First-principles data

Compound & Space group & Case & Functional & Result \\
\hline
Br$_{2}$ClFe & Imm2, orthorhombic & - & r²SCAN+U+rVV10 shifted to the HSE06 gap & calculated onset energy in excess of the band gap E$_{g}$ 0.16 eV; optical absorption edge at 10 μm⁻¹ (direct transitions only) 2.78 eV; direct absorption coefficient at 589 nm 0.00 per μm; ideal solar cell efficiency η (thickness L = 0.5 μm, direct absorption) 9.6 % \\
CaCo$_{2}$Ge$_{2}$ & P4/nmm, tetragonal & - & r2SCAN meta-GGA & Drude plasma frequency 2.92 eV; √⟨v_F²⟩ 2.86 ×10⁵ m/s; product of resistivity and mean free path 18.3 ×10⁻¹⁶ Ω m²; lowest plasma frequency ω$_{p}$ 1.87 eV; highest plasma frequency ω$_{p}$ in any direction 3.32 eV; best-axis ρλ 14.4 ×10⁻¹⁶ Ω m² \\
Au$_{4}$Cu$_{2}$Ga & I4/mmm, tetragonal & - & r2SCAN meta-GGA & shear modulus 25.1 GPa; E 70.8 GPa; negative ratio of transverse to axial strain 0.41; mass density 14.2 g cm⁻³; bulk modulus B 133 GPa; universal anisotropy index (5G_V/G$_{R}$ + K$_{V}$/K$_{R}$ − 6) 6.6 \\
BaN$_{8}$OSi$_{6}$ & Imm2, orthorhombic & positive charge carriers (holes) & r²SCAN with spin–orbit coupling & (S²σ/τ)_max at T = 300 K 21 ×10¹⁰ W/(m K² s); (S²σ/τ)_max at T = 600 K 31 ×10¹⁰ W/(m K² s); (S²σ/τ)_max at T = 900 K 34 ×10¹⁰ W/(m K² s) \\
AlCuTi (11$\bar{2}$0) & P$\bar{6}$m2, hexagonal & 10.5 Å thick film & EAM (force field) & surface energy σ 1.2 J m⁻² \\
O$_{4}$RbRe (001) & Pbcn, orthorhombic & - & r2SCAN meta-GGA & surface energy σ 0.1 J m⁻² \\
C$_{4}$H$_{13}$Na$_{5}$O$_{16}$P$_{2}$ & C2/c, monoclinic & - & r²SCAN+rVV10 & energy spacing of the two uppermost valence bands 0.00 eV \\
Co$_{2}$GaGe$_{2}$ & P$\bar{3}$m1, trigonal & - & GGA-PBEsol & shear modulus 65 GPa; E 172 GPa \\
gunningite (ZnSO$_{4}$·H$_{2}$O) & - & for T = 300 K & r2SCAN meta-GGA & median group velocity of heat-carrying phonons 2.6 km/s \\
BrCaNYb & R3m, rhombohedral & - & r2SCAN meta-GGA & EFG tensor eigenvalue V$_{zz}$ for Ca 1.11 ×10²¹ V/m²; EFG asymmetry parameter η at the Ca site 0.00; magnitude of the Ca quadrupole coupling constant 1.09 MHz; highest-frequency Ca NQR line 0.234 MHz; EFG tensor eigenvalue V$_{zz}$ for N 0.89 ×10²¹ V/m²; EFG asymmetry parameter η at the N site 0.00 \\
N$_{2}$SbSc$_{3}$ & P6$_{3}$/mmc, hexagonal & - & HSE06 hybrid DFT & bandgap calculated with spin–orbit coupling (SOC) 0.00 eV \\
B$_{3}$Ca$_{4}$LuO$_{10}$ & Cm, monoclinic & - & r2SCAN meta-GGA & stiffness coefficient c$_{11}$ 189 GPa; stiffness coefficient c$_{12}$ 74.6 GPa; stiffness coefficient c$_{13}$ 84.9 GPa; stiffness coefficient c$_{22}$ 193 GPa; stiffness coefficient c$_{23}$ 72.4 GPa; stiffness coefficient c$_{33}$ 169 GPa \\
Br$_{2}$IK & R$\bar{3}$m, rhombohedral & - & r2SCAN meta-GGA & static dielectric constant 6 \\
CHf$_{2}$N$_{4}$ & P$\bar{3}$m1, trigonal & - & r2SCAN meta-GGA & maximum directional lattice thermal conductivity at 300 K from the Boltzmann transport equation with r2SCAN 3.79 W m⁻¹ K⁻¹ \\
SrAgSnTe3 & P21/m & - & r²SCAN+rVV10 & calculated band gap E$_{g}$ 0.0 eV \\
K2HgSiTe4 & I-42m & - & HSE06 hybrid DFT & calculated band gap E$_{g}$ 1.6 eV \\